crystal & symmetry & functional & result \\
\hline
tetragonal KPmTe$_4$ & #125 & r²SCAN+rVV10 & electron mass (in the ab plane) 0.37 m_e; electron mass (along c) 6.8 m_e \\
monoclinic Ce$_2$K$_3$S$_6$Tl & #12 & r²SCAN+rVV10 & electron mass (along b) 14 m_e \\
monoclinic Cs$_2$F$_{12}$Mo$_3$Tl & #12 & r²SCAN+U & electron mass (along b) 0.69 m_e; electron mass (at 26° from the normal to the ab plane) 1.8 m_e; electron mass (at 7° from [10−1]) 3.2 m_e \\
rhombohedral Bi$_2$CaO$_6$Pb & #146 & r2SCAN & electron mass (in the ab plane) 7.1 m_e; electron mass (along c) 8.4 m_e \\
ErBi2O4I & P4/mmm & r2SCAN & electron mass (in the ab plane) 0.19 m_e; electron mass (along c) 0.46 m_e \\
Mg2InNpO6 & R3 & r2SCAN & electron mass (along c) 28 m_e \\
C14H12BNO8 & P-1 & r²SCAN+rVV10 & electron mass (at 2° from a) 3.4 m_e; electron mass (at 2° from the normal to the ac plane) 9.0 m_e \\
Cs3Pb2P7O21 & P-1 & r2SCAN & electron mass (at 3° from b) 1.8 m_e; electron mass (at 15° from the normal to the bc plane) 4.4 m_e; electron mass (at 9° from the normal to the ab plane) 13 m_e \\
NaGdOSe & I-4m2 & r2SCAN & electron mass (in the ab plane) 0.56 m_e; electron mass (along c) 5.0 m_e \\
rhombohedral Ca$_4$O$_6$Ru & #167 & r2SCAN & electron mass (in the ab plane) 5.3 m_e; electron mass (along c) 6.8 m_e \\
monoclinic Cs$_2$H$_4$O$_{20}$P$_6$U$_3$ & #12 & r²SCAN+U & electron mass (along b) 6.9 m_e \\
LuNbO4 & P2/c & r2SCAN & electron mass (at 28° from a) 2.0 m_e; electron mass (at 28° from the normal to the ab plane) 3.6 m_e; electron mass (along b) 4.5 m_e \\
orthorhombic GeSe$_3$TeZr & #36 & r²SCAN+rVV10 & electron mass (along a) 0.29 m_e; electron mass (along b) 0.66 m_e; electron mass (along c) 0.98 m_e \\
trigonal Cr$_2$MgO$_8$Sr & #164 & r2SCAN & electron mass (in the ab plane) 5.0 m_e; electron mass (along c) 10 m_e \\
monoclinic F$_4$OZn$_3$ & #9 & r2SCAN & electron mass (at 11° from the normal to the bc plane) 0.37 m_e; electron mass (along b) 0.38 m_e; electron mass (at 11° from c) 0.42 m_e \\
MgCrF4 & C2/c & r²SCAN+U & electron mass (at 25° from [101]) 3.2 m_e; electron mass (along b) 14 m_e; electron mass (at 19° from [10−1]) 18 m_e \\